Simulation summary

* NbNi4Au (space group F-43m): DFT-r2SCAN (remark: metallic, and in good metals electrons carry most of the heat) bulk over shear modulus 2.24, longitudinal sound speed 5.61 km/s, transverse sound speed 2.97 km/s, mean sound speed 3.32 km/s, Debye temperature 426 K, minimum lattice thermal conductivity 1.2 W/(m K)
* La5Sn2O12 (space group C2/m): DFT-r2SCAN elastic constant (C11) 210 GPa, elastic constant (C12) 100 GPa, elastic constant (C13) 96.2 GPa, elastic constant (C22) 228 GPa, elastic constant (C23) 86.4 GPa, elastic constant (C33) 194 GPa
* TlVCl6 (space group R-3): r²SCAN+rVV10 shifted to the HSE06 gap refractive index at long wavelengths 2.67, electronic permittivity 7.14, refractive index at 589 nm 3.21, birefringence at long wavelengths 0.221, birefringence at 589 nm 0.380, onset of direct absorption at 1 per μm 1.77 eV
* Li3CrV2Se6 (space group C2/m): DFT-r2SCAN site moments (Cr) 2.98 μB, site moments (V) 1.93 μB
* K5PuF9 (space group Cmc21): r²SCAN+U energy above hull 0.0 meV/atom, density 3.95 g/cm³
* C15H10Cl2O (space group P-1), carbon vacancy defect (VC), lattice site 2i, frac. coords [0.42, 0.48, 0.32]: r²SCAN+rVV10 with HSE06 band edges transition level above valence band (+1/0) 0.14 eV, transition level below conduction band (+1/0) 2.82 eV
* Mg(OH)F (space group Pnma): DFT-r2SCAN mean Bader basin volume (Mg) 4.6 Å³, mean Bader basin volume (O) 15.1 Å³, mean Bader basin volume (H) 2.0 Å³, mean Bader basin volume (F) 14.3 Å³
* TmTiGe (space group P4/nmm): DFT-r2SCAN permittivity at 633 nm (ε1) 12, permittivity at 633 nm (ε2) 16
* (100)-oriented AlVMoO7 surface (space group Pnma), O termination above MoO2: DFT-r2SCAN filled surface states above valence top 0.53 eV, tensile surface stress averaged over directions 0.2 N/m
* Hg2ZnS3 (space group P3m1), conduction electrons: r²SCAN+SOC (remark: The undoped crystal's own electrons and holes change the coefficient by 10 μV/K or more up to 10¹⁸ per cm³ at 600 K and up to 10¹⁸ at 900 K, and the second set's often at heavier doping and lower temperature too. Those values hang on the gap, and on giving electrons and holes the same relaxation time. r2SCAN usually makes a gap too narrow. HSE06 gives these bands a gap of 0.97 eV) highest power factor over relaxation time (300 K) 0.94 ×10¹⁰ W/(m K² s), highest power factor over relaxation time (600 K) 2.7 ×10¹⁰ W/(m K² s), highest power factor over relaxation time (900 K) 5.0 ×10¹⁰ W/(m K² s)
* ordered BeTe0.6Se0.4 (space group I-4m2): Boltzmann equation in r²SCAN share of the lattice thermal conductivity that is tunnelling between modes at 300 K by the Boltzmann equation in r2SCAN 0.26 %, ratio of the best direction's lattice thermal conductivity to the worst's at 300 K by the Boltzmann equation in r2SCAN 1.87, lattice thermal conductivity in its worst direction at 300 K by the Boltzmann equation in r2SCAN 22.34 W/(m K), mean width of the phonons, as a share of their frequency, at 300 K by the Boltzmann equation in r2SCAN 0.35 %, mean lattice thermal conductivity in r2SCAN at 300 K 35.2 W/(m K)
* Pm-3m NbIr3(111) on Fm-3m Cu(111), fit 3: r²SCAN+rVV10 work of separation 3.82 J/m², shortest distance across 2.47 Å, contact potential 0.497 eV
* Tl2CdBr3F (space group Immm): r²SCAN+rVV10 volume 28.7 Å³ per atom
* TaZnGa (space group Amm2): DFT-r2SCAN electrons per atom (filled shells, Ga 4p) 2.7, band centre from the Fermi level (filled shells, Ga 4p) -4.50 eV
* Pnma LaLuO3(100) on Fd-3m MgAl2O4(110): r²SCAN+rVV10 work of separation 2.84 J/m², shortest distance across 1.80 Å, interface dipole -0.77 eV
* HfNAt (space group Pmmn): r²SCAN+SOC r2SCAN gap with the coupling 0.99 eV
* LiMoO2 (space group R-3m): r²SCAN+U magnetisation 0.00 T, lead of parallel spins over the best other order -228 meV per magnetic atom
* Ca2IrZn2 (space group Immm): DFT-r2SCAN states at the Fermi level 0.43 per eV per atom
* Ag2BeSnS4 (space group I-4): DFT-r2SCAN gap slope with pressure 30.9 meV/GPa, calculated gap slope with log volume -2.04 eV, calculated least direct gap slope with log volume -2.04 eV, hydrostatic bulk modulus 66.1 GPa
* ordered SrTe0.2Se0.8 (space group I4/m), temperature: 300 K: r²SCAN+rVV10 lattice thermal conductivity 7.6 W/(m K), isotopically pure lattice thermal conductivity 7.8 W/(m K), lattice thermal conductivity in 100 nm grains 5.0 W/(m K), lattice thermal diffusivity 6.0 mm²/s, isochoric heat capacity 1.27 MJ/(m³ K), heat capacity weighted anharmonic linewidth percent of frequency 0.88
* CsRu(SO4)2 (space group C2/m): DFT-HSE06 sizes of the largest moments within atomic spheres (Ru) 0.65 μB
* Hg2As3Br (space group C2/c): HSE06+SOC undoped conductivity over relaxation time (best conducting, 900 K) 0.0017 ×10¹⁸ per Ω m s, undoped conductivity over relaxation time (second, 900 K) 0.0012 ×10¹⁸ per Ω m s, undoped conductivity over relaxation time (third, 900 K) 0.0010 ×10¹⁸ per Ω m s
* Mg3IrO6 (space group R-3): HSE06, on the structure from r²SCAN electronic permittivity 5.09
* Y2IrSn4 (space group Amm2): DFT-r2SCAN (remark: metallic, and in good metals electrons carry most of the heat) bulk over shear modulus 2.94, longitudinal sound speed 3.71 km/s, transverse sound speed 1.80 km/s, mean sound speed 2.02 km/s, Debye temperature 206 K, minimum lattice thermal conductivity 0.48 W/(m K)